[GGA-PBEsol] Zr5TaAu2 (P-4m2): conventional cell volume = 157.2 Å³, number of atoms in the cell = 8
[GGA-PBEsol] Heusler TaCo2Al: cell volume V (16 atoms) = 204.1 Å³, volume per atom = 12.76 Å³
[rev-vdW-DF2] Hf1 Pt2 S2 Se4 (No. 156): cell volume V = 194.6 Å³, number of atoms in the cell = 9
[GGA-PBE] Ba1 Hf1 Mo1 O6 (No. 216): cell volume (Z = 4) = 524.8 Å³
[r2SCAN+D3(BJ)] C4H4I2HgN2 (No. 15): cell volume V = 872.4 Å³, number of atoms in the cell = 52
[BEEF-vdW] ordered Mg0.5Zn0.5S (No. 122): unit cell volume (16 atoms) = 348.7 Å³
[r2SCAN+rVV10] Ca2 Ga2 S4 Se1 (No. 164): cell volume = 208.0 Å³, number of formula units Z = 1
[WC] Ba1 Mg1 O2 (No. 152): unit cell volume = 203.7 Å³, number of atoms in the cell = 12
[r²SCAN] Rb1 Se2 Yb1 (No. 166): cell volume V (hexagonal axes, Z = 3) = 363.8 Å³
[r2SCAN+rVV10] At1 Ba2 Bi1 (No. 194): volume of the unit cell (8 atoms) = 383.4 Å³, volume per atom = 47.93 Å³
[r²SCAN] N1 Zn4 (No. 221): unit cell volume = 69.39 Å³, number of formula units Z = 1
[PET-OMAD-S (machine-learned potential)] ordered Zr0.5Ti0.5Ge (No. 65): unit-cell volume (8 atoms) = 136.8 Å³
[TM] CoB (Cmcm): volume of the conventional unit cell = 60.82 Å³, number of formula units Z = 4
[MACE-MPA-0 (machine-learned potential)] B2 TiFe: volume of the unit cell (Z = 1) = 25.81 Å³, volume per atom = 12.91 Å³
[revTPSS] rock-salt LaN (Fm-3m): volume of the unit cell = 148.0 Å³, number of atoms in the cell = 8
[r²SCAN] In2 Li1 O6 Sb1 (No. 31): volume of the conventional unit cell = 244.2 Å³, number of formula units Z = 2, volume per atom = 12.21 Å³